First-principles data

Q: What does HSE06 give for C4H5N3S (space group P-1)?
A: The computed Eg^dir is 4.93 eV and the computed Eg^SOC is 4.89 eV.

Task: estimate the r2SCAN result for Ag2Ga2Se3S (space group C2).
Answer: G 17.8 GPa, modulus of elasticity in tension 48.0 GPa, ν 0.35, ρ_calc 5.42 g/cm³, hydrostatic bulk modulus 49.3 GPa and A^U 1.1

Q: What does r2SCAN give for Zr2Rh2Ga (space group Immm)?
A: The R(450 nm) is 46 %, the R(550 nm) is 45 %, the R(633 nm) is 54 % and the R(650 nm) is 56 %.

Q: What does G0W0@r2SCAN, before the exciton give for KLi2As (space group Pmmn)?
A: The computed QP gap Eg (G₀W₀, no e–h interaction) is 1.91 eV.